When the (11-20) face of Ir3S8 [R-3] (IrS2-terminated, with S beneath) is calculated with r²SCAN, the work function Φ is 5.35 eV.
We ran r2SCAN+rVV10 on the (110) face of TaOsAs [Pnma] and found that its work function Φ is 4.73 eV.
When the (10-11) face of TlSn2Se3 [P-3m1] is calculated with r2SCAN+rVV10, the work function Φ is 4.49 eV.
When the (010) face of Ti2NbSi6 [C222] (terminated by 2 Si, with Si beneath) is calculated with r²SCAN, the work function Φ is 4.36 eV.
We ran r²SCAN on the (0001) face of ordered Zr0.5Ti0.5N [R-3m] (terminated by half a plane of Zr, with N beneath) and found that its work function Φ is 3.90 eV.
When the (0001) face of Mg4Rh3Ag [R-3m] is calculated with r²SCAN, the work function Φ is 3.90 eV.
When the (001) face of CoGe [Pnma] (12.1 Å slab) is calculated with optB86b-vdW, the work function Φ is 4.69 eV.
We ran GGA-PBEsol on the (110) surface of MnCo2Al [Fm-3m] (9.9 Å film) and found that its work function Φ is 4.81 eV.
We ran optPBE-vdW on the (010) face of Ta2MoN3 [Pmc21] (8.9 Å slab) and found that its work function Φ is 4.98 eV.
When the (0001) face of LaZrNi2Ge2 [P-3m1] (terminated by half a plane of La, with Ge beneath) is calculated with r²SCAN, the work function Φ is 2.00 eV.
We ran vdW-DF3-opt2 on the (001) face of Hf2NiC [Cmcm] (10.1 Å slab) and found that its work function Φ is 4.04 eV.
When the (100) face of Ti6IrZn [Pm-3] is calculated with r²SCAN, the work function Φ is 3.79 eV.
We ran r²SCAN on the (101) face of LaMgPtGe2 [I-4m2] (terminated by half a plane of La, with Pt beneath) and found that its work function Φ is 2.81 eV.
We ran r2SCAN+D3(BJ) on a nanosheet of MoVS3Se [Cm] (N = 2 layers) (remark: doubtful) and found that its work function Φ is 6.11 eV.
We ran GGA-PBEsol on the (010) surface of HfZr2N [Immm] (6.6 Å film) and found that its work function Φ is 3.53 eV.
When the (112) face of TiWFe4Al2 [P4/mmm] (non-spin-polarized) is calculated with r²SCAN, the work function Φ is 4.70 eV.